Simulation summary

When BaCa2O3 [P-3m1] is calculated with r2SCAN meta-GGA, the ΔHf is -2.98 eV/atom.

When NiPt₂V [P4/mmm] is calculated with MS0 (remark: doubtful: it includes the strain energy of another functional's geometry), the ΔHf is -0.54 eV/atom.

We ran r2SCAN meta-GGA on Ca₅Pd₆Si₆ [Im-3m] and found that its ΔHf is -0.84 eV/atom.

We ran r2SCAN meta-GGA on Hf₅N₄ [R-3m] and found that its ΔHf is -1.68 eV/atom.

When OZn [I4/m] is calculated with HSE06 hybrid DFT, the ΔHf is -1.46 eV/atom. Experimentally, OZn (zincite, P63mc) has a formation enthalpy of -348.3 kJ/mol (298 K).

We ran r2SCAN meta-GGA on La17ZrZn17AlSi18 [Pmm2] and found that its ΔHf is -0.70 eV/atom.

When Pd3Ag [Imm2] is calculated with r2SCAN meta-GGA, the ΔHf is -0.01 eV/atom.

We ran r2SCAN meta-GGA on Mo₂SSe₃ [P3m1] (remark: doubtful: it includes the strain energy of another functional's geometry) and found that its ΔHf is -0.81 eV/atom.

When Pt₃Rh [P4/mmm] is calculated with MACE-MPA-0 (machine-learned potential), the ΔHf is -0.01 eV/atom.

When B₁₆MnW₁₅ [C2] is calculated with r2SCAN meta-GGA, the ΔHf is -0.37 eV/atom.

When CsNbO₈V₂ [P2₁/m] is calculated with r2SCAN meta-GGA, the ΔHf is -2.67 eV/atom.

When CaHfIr₂Ta [I-4m2] is calculated with r2SCAN meta-GGA, the ΔHf is -0.72 eV/atom.

When CrGa₄ [Im-3m] is calculated with r2SCAN meta-GGA, the ΔHf is -0.10 eV/atom.

When F₈FrRe [P4/nmm] is calculated with r2SCAN meta-GGA, the ΔHf is -2.47 eV/atom.

We ran r2SCAN meta-GGA on AgO₁₂Pd₇ [P2/m] and found that its ΔHf is -0.51 eV/atom.

When AlGa₂Ti₉ [P4/mmm] is calculated with r2SCAN meta-GGA, the ΔHf is -0.31 eV/atom.